DFT results

According to r2SCAN meta-GGA, Ba2H3F18AsB2 (P63/mmc) has a 5p orbital population per Ba atom (occupied states) of 6.0, a centroid of the occupied Ba 5p PDOS (E_VBM = 0) of -8.24 eV, a 2p orbital population per B atom (occupied states) of 0.8, a centroid of the occupied B 2p PDOS (E_VBM = 0) of -3.98 eV, a 4s orbital population per As atom (occupied states) of 0.6 and a centroid of the occupied As 4s PDOS (E_VBM = 0) of -8.92 eV. According to r2SCAN+rVV10, C10H4N2S6 (P-1) has a 2p orbital population per C atom (occupied states) of 2.4, a centroid of the occupied C 2p PDOS (E_VBM = 0) of -6.44 eV, a 1s orbital population per H atom (occupied states) of 0.6, a centroid of the occupied H 1s PDOS (E_VBM = 0) of -6.45 eV, a 2p orbital population per N atom (occupied states) of 3.4 and a centroid of the occupied N 2p PDOS (E_VBM = 0) of -5.35 eV. At the r2SCAN meta-GGA level, Y2Ti2SiO9 (C2/m) shows a 2p orbital population per O atom (occupied states) of 5.0 and a centroid of the occupied O 2p PDOS (E_VBM = 0) of -2.12 eV. According to r2SCAN+rVV10, PtAgTe4 (P2/m) has a 5p orbital population per Te atom (occupied states) of 4.2 and a mean energy of the filled tellurium 5p states measured from the Fermi level of -3.46 eV.